Calculated properties

SrAg2SiSeS3 (space group P1)
functional: r²SCAN
remark: signs depend on the cell's orientation
nonlinear optical coefficient d32: 0.86 pm/V
nonlinear optical coefficient d31: -0.73 pm/V
nonlinear optical coefficient d12: 0.10 pm/V
nonlinear optical coefficient d14: 0.03 pm/V